Simulation summary

MgBeAl4Si2N8 (space group P1) was studied in r2SCAN, where its magnetic moment equals 0.00 μB/formula unit.
tetragonal AsSiTa (space group P4/nmm) was studied in r2SCAN+rVV10, where its magnetic moment equals 0.00 μB per formula unit.
L12 Ni3Si was studied in r2SCAN, where its net moment equals 0.00 μB per formula unit.
hexagonal CsN20Si8Ta8 (space group P-6m2) was studied in r2SCAN+rVV10 (remark: the magnetic order is undecided), where its total spin moment per formula unit equals 1.72 μB.
Within vdW-DF-cx, hexagonal InTe4V (space group P-6m2) (remark: another spin order may be lower) is found to have a magnetic moment per formula unit of 1.33 μB.
tetragonal Se4SiZn2 (space group I-42m) was studied in HSE06, where its magnetic moment equals 0.00 μB per formula unit.
tetragonal BiHfHg (space group P4/nmm) was studied in r2SCAN, where its magnetic moment equals 0.00 μB/formula unit.
Within r2SCAN+U+rVV10, CrOCl (space group Pmmn) (remark: the magnetic order is undecided) is found to have a total spin moment per formula unit of 3.0 μB.
Within r2SCAN+rVV10, tetragonal Cl4KNd (space group I41/amd) (remark: 4f moments left out) is found to have a total magnetic moment per formula unit of 0.00 μB.
V2GaSn (space group P4/mmm) was studied in r2SCAN, where its magnetic moment equals 0.00 μB/formula unit.
Within r2SCAN, tetragonal Au4Pd4Sc (space group I4/mmm) is found to have a net moment per formula unit of 0.00 μB.
Within r2SCAN+rVV10, tetragonal Ba8GaInO24Sb6 (space group I-4m2) is found to have a magnetic moment of 0.00 μB/formula unit.
monoclinic FeO2TaTe2 (space group P2/m) was studied in PBEsol, where its total magnetic moment equals 0.00 μB/formula unit.
tetragonal Fe8Si (space group I4/mmm) was studied in vdW-DF-cx, where its net moment equals 1.58 μB/formula unit.
monoclinic Mg5O6V (space group C2/m) was studied in HSEsol (remark: other calculations of this phase find no net moment), where its total spin moment equals 3.0 μB/formula unit.
Within r2SCAN, Ti3CuC2 (space group P63/mmc) (remark: the magnetic order is undecided) is found to have a net magnetic moment of 0.60 μB/formula unit.